Al$_2$CaP$_2$ [P6$_3$/mmc] / derived from AMSET without the carriers' screening of phonons (r2SCAN's bands fitted to HSE06's, with spin-orbit coupling), and from the phonons' Boltzmann equation (r2SCAN+rVV10) / peak n-type ZT at 600 K with the lattice thermal conductivity scaled from 300 K 0.225